double perovskite La₂MgHfO₆
functional: r2SCAN
electron mass (along b): 2.5 m_e
electron mass (at 16° from the normal to the ab plane): 5.1 m_e
electron mass (at 16° from a): 10 m_e

FeHfF6 (Immm)
functional: r²SCAN+U
electron mass (along b): 3.2 m_e

Li2PdI6 (P-31m)
functional: r²SCAN+rVV10
electron mass (in the ab plane): 2.2 m_e
electron mass (along c): 1.4 m_e

Sm2SiAt2 (R-3m)
functional: r²SCAN+rVV10
electron mass (in the ab plane): 0.20 m_e
electron mass (along c): 6.4 m_e